First-principles data

Zr$_3$Ti$_3$GaBiSb (space group #174) by DFT (PBEsol) -> conventional cell volume (9 atoms) 177.8 Å³
Cu3AuAg6 (space group C2) by EAM (force field) -> conventional cell volume (Z = 2) 314.3 Å³, volume per atom 15.72 Å³
lanthanum selenide LaSe (space group #71) by DFT (PBE) -> conventional cell volume (4 atoms) 113.7 Å³
ordered Ge$_{0.5}$Si$_{0.5}$O$_2$ (space group #9) by DFT (PBE) -> conventional cell volume 459.6 Å³, number of atoms in the cell 24
thallium zinc zirconium sulfide Tl$_2$ZnZrS$_4$ (space group #12) by PET-MAD-S 1.6 (machine-learned potential) -> conventional cell volume 373.5 Å³, number of formula units Z 2, volume per atom 23.34 Å³
Te$_2$As$_2$S (space group #12) by DFT-LDA -> conventional cell volume (Z = 2) 241.4 Å³
AlAsO$_4$ (space group #63) by DFT (PBEsol) -> conventional cell volume 255.0 Å³, number of formula units Z 4, volume per atom 10.62 Å³
CaAuBi (space group F-43m) by DFT (r2SCAN) -> conventional cell volume (12 atoms) 329.4 Å³